Simulation summary

When BIO<sub>3</sub>PbZn (P3) is calculated with r²SCAN, the E<sub>form</sub> is -1.76 eV/atom.
We ran r2SCAN+rVV10 on C<sub>6</sub>N<sub>6</sub>Pb<sub>2</sub>Ru (P-3) and found that its ρ is 4.51 g/cm^3, its energy above the lowest-energy combination of other phases is 162 meV per atom and its crystal binding energy relative to isolated atoms is 5.72 eV/atom.
When Ruddlesden-Popper Sr3Fe2O6 (I4/mmm) (bands: r2scan) is calculated with constrained RPA (on r2SCAN's bands without spin), the cRPA Hubbard U for the frontier d bands is 4.0 eV, the on-site exchange interaction J of the frontier d bands in the constrained random-phase approximation is 0.41 eV, the cRPA U/W ratio of the frontier d bands is 0.81 and the interionic electron-transfer cost normalised to the hopping-induced spread of the orbitals is 2.91.
We ran HSE06 on HgUO4 (Cmmm) and found that its calculated min. direct gap is 3.71 eV.
When alpha-CdO<sub>4</sub>U is calculated with r²SCAN, the bulk modulus B<sub>0</sub> is 169 GPa.
When K5Ag2Se2Cl3 (I4/mmm) (start: r²SCAN) is calculated with GW (G₀W₀@r2SCAN), the calculated VBM–CBM gap is 2.28 eV.
We ran GGA-PBEsol on TeZn (F-43m) and found that its cell parameter a is 6.069 Å, its ρ is 5.736 g/cm^3, its mean nearest-neighbor separation is 2.628 Å and its minimum distance from Zn to any other atom is 2.628 Å. Experiment gives TeZn (F-43m) a = 6.104 Å (sphalerite) and a density of 5.7 g/cm³ (300 K).
We ran r²SCAN on AlGeMn<sub>2</sub>Th (P4/nmm) and found that its V/N is 19.3 A^3/atom.
When CuI with 20% CuBr, doped with 10^16.5 cm⁻³ Li, grown at 350 °C with anion share 0.74 is calculated with VASP (PBEsol with hybrid band edges), the log₁₀ of the hole density in cm⁻³ is 18.83 and the decimal logarithm of the compensation charge density in cm⁻³ is 18.46.
When alpha-B (R-3m) (-1.6% biaxial strain in the (10-10) plane) is calculated with GGA-PBEsol, the lowest Γ-point phonon frequency excluding acoustic modes (imaginary reported as negative) is 487.8 1/cm, the lattice thermal conductivity at room temperature, averaged over x, y and z is 122.3 W m-1 K-1, the basal-plane (⊥ c) lattice thermal conductivity at room temperature is 96.17 W m-1 K-1, the c-axis lattice thermal conductivity at room temperature is 174.6 W m-1 K-1 and the directionally averaged lattice thermal conductivity at room temperature without isotope scattering is 143.5 W m-1 K-1. In the lab, unstrained B (phase not stated) shows a thermal conductivity of 27 W/(m K) (300 K) and a thermal conductivity of 27 W/(m K) (crystalline). In the lab, unstrained B (β, R-3m) shows a thermal conductivity of 27.6 W/(m K) (300 K).
When ordered Si<sub>0.5</sub>Sn<sub>0.125</sub>Ge<sub>0.375</sub> (Pm-3m) is calculated with r²SCAN, the E<sub>form</sub> is 0.51 eV/atom.
We ran r2SCAN with independent particles and HSE06's gap, at 589 nm on BaS<sub>3</sub> (P-42<sub>1</sub>m) (gap: HSE06, wavelength: 589, thickness: 500) and found that its refractive index at 589 nm (for photon energies below the direct gap) is 2.49 and its birefringence at 589 nm (if below the direct band gap) is 0.187.